β-Al$_{0.25}$In$_{0.25}$Ga$_{1.5}$O$_{3}$/β-AlGaO$_{3}$ heterostructure (substrate: β-Ga$_{2}$O$_{3}$($\bar{2}$01)) by a dielectric-dependent hybrid+SOC (remark: this method failed a lab check: barrier for holes) → E$_{v}$(β-Al$_{0.25}$In$_{0.25}$Ga$_{1.5}$O$_{3}$) - E$_{v}$(β-AlGaO$_{3}$) 0.303 eV
β-Al$_{1.25}$In$_{0.25}$Ga$_{0.5}$O$_{3}$/β-(Al$_{x}$Ga$_{1-x}$)$_{2}$O$_{3}$ (x = 0.125) heterostructure (substrate: β-Al$_{1.25}$In$_{0.25}$Ga$_{0.5}$O$_{3}$(010)) by a dielectric-dependent hybrid+SOC (remark: this method failed a lab check: barrier for holes) → E$_{v}$(β-Al$_{1.25}$In$_{0.25}$Ga$_{0.5}$O$_{3}$) - E$_{v}$(β-Al$_{0.25}$Ga$_{1.75}$O$_{3}$) -0.168 eV
Ge/GaAs$_{1-x}$Sb$_{x}$ (x = 0.25) heterostructure (substrate: Ge(110)) by HSE06+SOC → E$_{v}$(Ge) - E$_{v}$(GaAs$_{0.75}$Sb$_{0.25}$) 0.194 eV, computed bandgap of Ge 0.716 eV, computed bandgap of GaAs$_{0.75}$Sb$_{0.25}$ 0.961 eV
β-Al$_{x}$In$_{1-x}$GaO$_{3}$ (x = 0.5)/β-(Al$_{x}$Ga$_{1-x}$)$_{2}$O$_{3}$ (x = 0.625) heterostructure (substrate: β-Ga$_{2}$O$_{3}$(010)) by a dielectric-dependent hybrid+SOC (remark: this method failed a lab check: barrier for holes) → E$_{v}$(β-Al$_{0.5}$In$_{0.5}$GaO$_{3}$) - E$_{v}$(β-Al$_{1.25}$Ga$_{0.75}$O$_{3}$) 0.293 eV